Simulation summary

crystal	symmetry	theory	result
Pd3S2	R32	TM	volume of the unit cell (hexagonal axes, 15 atoms) 252.9 Å³
Y4CuZn2Al	R-3m	r2SCAN+D3(BJ)	volume of the unit cell (hexagonal axes, 24 atoms) 527.4 Å³; volume per atom 21.98 Å³